Calculated properties

According to r2SCAN, orthorhombic Al8Rh2Ca (space group Pbam, No. 55) has a mean Bader basin volume (Ca) of 14.0 Å³, a mean Bader basin volume (Rh) of 36.5 Å³ and a mean Bader basin volume (Al) of 12.7 Å³.

According to r2SCAN, Ti4NbNi (space group P4/mmm) has a mean Bader basin volume (Nb) of 23.2 Å³ and a mean Bader basin volume (Ni) of 17.6 Å³.

According to r2SCAN, orthorhombic Ca3SrBa (space group Cmcm, No. 63) has a mean Bader basin volume (Ba) of 45.0 Å³, a mean Bader basin volume (Sr) of 40.3 Å³ and a mean Bader basin volume (Ca) of 54.3 Å³.

At the r2SCAN level, monoclinic AlPd8Mg2 (space group C2/m, No. 12) shows a mean Bader basin volume (Mg) of 5.4 Å³, a mean Bader basin volume (Pd) of 18.4 Å³ and a mean Bader basin volume (Al) of 7.2 Å³.

At the r2SCAN level, tetragonal Rh6WSb (space group P4/mmm, No. 123) shows a mean Bader basin volume (W) of 12.8 Å³, a mean Bader basin volume (Rh) of 14.7 Å³ and a mean Bader basin volume (Sb) of 15.9 Å³.

According to r2SCAN+rVV10, monoclinic Ga2CaBa2P4 (space group C2/m, No. 12) has a mean Bader basin volume (Ba) of 27.5 Å³, a mean Bader basin volume (Ca) of 13.4 Å³, a mean Bader basin volume (Ga) of 15.0 Å³ and a mean Bader basin volume (P) of 31.0 Å³.

At the r2SCAN level, orthorhombic AlIn5Zr6 (space group Immm, No. 71) shows a mean Bader basin volume (Zr) of 18.2 Å³, a mean Bader basin volume (In) of 25.5 Å³ and a mean Bader basin volume (Al) of 21.2 Å³.

At the r2SCAN level, trigonal ZnCdSeS (space group P3m1, No. 156) shows a mean Bader basin volume (Cd) of 20.5 Å³, a mean Bader basin volume (Zn) of 14.7 Å³, a mean Bader basin volume (Se) of 32.7 Å³ and a mean Bader basin volume (S) of 28.3 Å³.

According to r2SCAN, orthorhombic Cr2Nb4Si5 (space group Ibam, No. 72) has a mean Bader basin volume (Nb) of 14.3 Å³, a mean Bader basin volume (Cr) of 11.0 Å³ and a mean Bader basin volume (Si) of 16.1 Å³.

At the r2SCAN level, tetragonal In2AgIrBa (space group P4/mmm, No. 123) shows a mean Bader basin volume (Ba) of 30.2 Å³, a mean Bader basin volume (Ir) of 26.0 Å³, a mean Bader basin volume (Ag) of 28.3 Å³ and a mean Bader basin volume (In) of 28.0 Å³.

At the r2SCAN level, orthorhombic RhSc2Si (space group Amm2, No. 38) shows a mean Bader basin volume (Sc) of 11.3 Å³, a mean Bader basin volume (Rh) of 25.9 Å³ and a mean Bader basin volume (Si) of 23.5 Å³.

According to r2SCAN+U+rVV10, monoclinic CoBa2Br6 (space group P21/c, No. 14) has a mean Bader basin volume (Ba) of 26.7 Å³, a mean Bader basin volume (Co) of 11.7 Å³ and a mean Bader basin volume (Br) of 36.0 Å³.

At the r2SCAN level, hexagonal WMg2B6 (space group P6/mmm, No. 191) shows a mean Bader basin volume (Mg) of 4.6 Å³, a mean Bader basin volume (W) of 13.5 Å³ and a mean Bader basin volume (B) of 9.6 Å³.

At the r2SCAN level, rhombohedral Ni2Ca3 (space group R-3, No. 148) shows a mean Bader basin volume (Ca) of 17.3 Å³ and a mean Bader basin volume (Ni) of 35.0 Å³.

According to r2SCAN+rVV10, orthorhombic Bi4Rh3Sr2 (space group Fmmm, No. 69) has a mean Bader basin volume (Sr) of 19.9 Å³, a mean Bader basin volume (Rh) of 21.6 Å³ and a mean Bader basin volume (Bi) of 30.7 Å³.

According to r2SCAN+rVV10, CaC2O4·H2O (space group P21/c) has a mean Bader basin volume (Ca) of 11.4 Å³, a mean Bader basin volume (H) of 1.8 Å³, a mean Bader basin volume (C) of 5.2 Å³ and a mean Bader basin volume (O) of 16.1 Å³.

According to r2SCAN, monoclinic Sc12C5N (space group C2/m, No. 12) has a mean Bader basin volume (Sc) of 16.3 Å³, a mean Bader basin volume (C) of 19.1 Å³ and a mean Bader basin volume (N) of 15.6 Å³.

At the r2SCAN+U level, Ba5V5O14 (space group C2/m) shows a mean Bader basin volume (Ba) of 22.7 Å³, a mean Bader basin volume (V) of 7.9 Å³ and a mean Bader basin volume (O) of 14.1 Å³.

At the r2SCAN+rVV10 level, monoclinic C13H13NOS (space group P21, No. 4) shows a mean Bader basin volume (C) of 10.5 Å³, a mean Bader basin volume (H) of 6.6 Å³, a mean Bader basin volume (O) of 17.7 Å³, a mean Bader basin volume (N) of 11.2 Å³ and a mean Bader basin volume (S) of 29.3 Å³.

According to r2SCAN+rVV10, monoclinic InSe2H (space group Pc, No. 7) has a mean Bader basin volume (In) of 20.8 Å³, a mean Bader basin volume (H) of 7.1 Å³ and a mean Bader basin volume (Se) of 34.6 Å³.

At the r2SCAN level, hexagonal Sn2Ni4CaSr (space group P-6m2, No. 187) shows a mean Bader basin volume (Sr) of 20.9 Å³, a mean Bader basin volume (Ca) of 15.0 Å³, a mean Bader basin volume (Ni) of 18.7 Å³ and a mean Bader basin volume (Sn) of 27.1 Å³.

At the r2SCAN level, PbS2 (space group I4/mcm) shows a mean Bader basin volume (Pb) of 23.6 Å³ and a mean Bader basin volume (S) of 23.9 Å³.

At the r2SCAN level, orthorhombic Na2Si2S5 (space group Cmcm, No. 63) shows a mean Bader basin volume (Na) of 10.8 Å³, a mean Bader basin volume (Si) of 5.6 Å³ and a mean Bader basin volume (S) of 35.6 Å³.

According to r2SCAN, cubic InV4Nb (space group F-43m, No. 216) has a mean Bader basin volume (Nb) of 17.7 Å³, a mean Bader basin volume (V) of 13.6 Å³ and a mean Bader basin volume (In) of 20.1 Å³.